Formula  Space group  Method  Electronic band gap at the r2SCAN level without SOC [eV]
BiBrCl2  Cm  r²SCAN  3.33
C8H10O8  P2_1/c  r²SCAN  2.23
Bi3AlMo2O12  C2/c  r²SCAN  3.01
AlSiP  P3m1  r²SCAN  1.29
KCaSbI6  P312  r²SCAN  2.75
CuNbF6  R-3  r²SCAN  0.92
Mg2ZnS3  Cc  r²SCAN  3.60
TlHg3Cl7  C2/m  r²SCAN  2.48
CaSnTeO6  P312  r²SCAN  3.45
AgMgBr3  P-31m  r²SCAN  3.31
γ-lithium aluminum oxide  -  r²SCAN  5.50
C18H12CuKN2O2  P-1  r²SCAN  1.40
Ge3O4  P4_2/mbc  r²SCAN  2.52
CsLiSO4  P21/c  r²SCAN  6.19